Simulation summary

At the rev-vdW-DF2 level, K3Zn2As2 (space group R-3m) shows a conventional cell volume (hexagonal axes) of 668.2 Å³ and a number of atoms in the cell of 21.